{"formula": "GaB", "sg": "P-1", "xc": "r²SCAN", "density [g/cm³]": 4.98, "energy above competing phases [meV/atom]": 83, "cohesive energy [eV/atom]": 4.43, "states at Fermi level [per eV per atom]": 0.16}
{"formula": "amorphous 74.2HfO2-18.9Al2O3-6.9Ta2O5 (mol%)", "xc": "r2SCAN+rVV10", "remark": "a learned potential made the glass", "density [g/cm³]": 7.842, "Young's modulus [GPa]": 143, "mean coordination of the cations": 5.87, "mean bond length [Å]": 2.021, "formation energy [eV/atom]": -3.50}
{"formula": "BeNa2SiSe4", "sg": "I-4", "xc": "r²SCAN", "density [g/cm³]": 3.53, "energy above competing phases [meV/atom]": 26, "cohesive energy [eV/atom]": 3.56}
{"formula": "Pb2HfPd9", "sg": "P-3m1", "xc": "r²SCAN", "density [g/cm³]": 12.96, "mean distance to the nearest neighbour [Å]": 2.810, "lattice constant a [Å]": 5.721, "lattice constant c [Å]": 7.007, "mean distance from the Hf site to its 12 nearest neighbours [Å]": 2.826}
{"formula": "Cu2SrO2", "sg": "I41/amd", "xc": "r2SCAN+U", "density [g/cm³]": 5.64, "energy above competing phases [meV/atom]": -11, "experiment": "density = 5.54 g/cm³ (single crystal, X-ray density, X-ray diffraction)"}
{"formula": "WHfC2", "sg": "R-3m", "xc": "r²SCAN", "density [g/cm³]": 14.25, "energy above competing phases [meV/atom]": 126, "cohesive energy [eV/atom]": 7.92, "states at Fermi level [per eV per atom]": 0.26}
{"formula": "BiSr3N", "sg": "P63/mmc", "xc": "r2SCAN+rVV10", "density [g/cm³]": 5.64, "energy above competing phases [meV/atom]": -170, "cohesive energy [eV/atom]": 3.74}
{"formula": "Al2B3N3Sb2", "sg": "R3m", "xc": "r2SCAN+rVV10", "density [g/cm³]": 4.852, "mean distance to the nearest neighbour [Å]": 1.844, "lattice constant a [Å]": 2.911, "lattice constant c [Å]": 52.05, "mean distance from the Sb site to its first shell of neighbours [Å]": 2.458}
{"formula": "amorphous Si36Te64", "xc": "r2SCAN+rVV10", "remark": "a learned potential made the glass", "density [g/cm³]": 4.301, "Young's modulus [GPa]": 18.1, "mean coordination": 2.73, "mean bond length [Å]": 2.529, "formation energy [eV/atom]": 0.0198}
{"formula": "Mo3Ge4Si2", "sg": "C222", "xc": "r²SCAN", "density [g/cm³]": 8.103, "mean distance to the nearest neighbour [Å]": 2.591, "lattice constant a [Å]": 4.722, "lattice constant b [Å]": 8.212, "lattice constant c [Å]": 6.707, "mean distance from the Mo site to its 10 nearest neighbours [Å]": 2.688}
{"formula": "W2Ca2SrBa3O12", "sg": "P1", "xc": "r2SCAN+rVV10", "density [g/cm³]": 6.55, "energy above competing phases [meV/atom]": 9, "cohesive energy [eV/atom]": 6.31}
{"formula": "V4Al3TlO16", "sg": "R-3", "xc": "r2SCAN+rVV10", "density [g/cm³]": 4.03, "energy above competing phases [meV/atom]": 114, "cohesive energy [eV/atom]": 5.80}
{"formula": "BaCl2F8", "sg": "I-4", "xc": "r²SCAN", "density [g/cm³]": 3.45, "cohesive energy [eV/atom]": 2.71}
{"formula": "Cu2ZnGeSe2S2", "sg": "Pmn21", "xc": "r²SCAN", "density [g/cm³]": 5.03, "energy above competing phases [meV/atom]": 7, "cohesive energy [eV/atom]": 3.50}
{"formula": "Ga2CoY", "sg": "Cmmm", "xc": "r²SCAN", "density [g/cm³]": 6.66, "energy above competing phases [meV/atom]": 35, "cohesive energy [eV/atom]": 4.17, "states at Fermi level [per eV per atom]": 0.47}
{"formula": "Bi2PbAg2Sr2Ra2Te6", "sg": "R-3m", "xc": "r2SCAN+rVV10", "density [g/cm³]": 6.67, "energy above competing phases [meV/atom]": 70, "cohesive energy [eV/atom]": 3.56, "states at Fermi level [per eV per atom]": 0.04}
{"formula": "amorphous Ge31Si26Se22Te21", "xc": "r2SCAN+rVV10", "remark": "a learned potential made the glass", "density [g/cm³]": 4.425, "Young's modulus [GPa]": 36.444, "mean coordination": 3.147, "mean bond length [Å]": 2.478, "formation energy [eV/atom]": -0.024}
{"formula": "Mo8ZrO26", "sg": "P-1", "xc": "rev-vdW-DF2", "density [g/cm³]": 4.23, "energy above competing phases [meV/atom]": 41}
{"formula": "Ti2In3FeO10", "sg": "P21", "xc": "r2SCAN+U", "density [g/cm³]": 5.96, "energy above competing phases [meV/atom]": 11}
{"formula": "amorphous 61.1In2O3-24.1Ga2O3-14.8SnO2 (mol%)", "xc": "r2SCAN+rVV10", "remark": "a learned potential made the glass", "density [g/cm³]": 6.506, "Young's modulus [GPa]": 106, "mean coordination of the cations": 5.45, "mean bond length [Å]": 2.094, "formation energy [eV/atom]": -1.84}
{"formula": "In4Tl", "sg": "I4/m", "xc": "r2SCAN+rVV10", "density [g/cm³]": 8.36, "energy above competing phases [meV/atom]": 22, "cohesive energy [eV/atom]": 2.57, "states at Fermi level [per eV per atom]": 0.42}
{"formula": "amorphous Si25Se60Te15", "xc": "r2SCAN+rVV10", "remark": "a learned potential made the glass", "density [g/cm³]": 3.83}
{"formula": "amorphous Ta94Si6 oxide", "xc": "r2SCAN+rVV10", "remark": "a learned potential made the glass", "density [g/cm³]": 7.100, "Young's modulus [GPa]": 87.6, "mean coordination of the cations": 5.48, "mean bond length [Å]": 1.936, "formation energy [eV/atom]": -3.01}
{"formula": "Al2Cu2Se3S", "sg": "C2", "xc": "r²SCAN", "density [g/cm³]": 4.50, "energy above competing phases [meV/atom]": 4, "cohesive energy [eV/atom]": 3.99}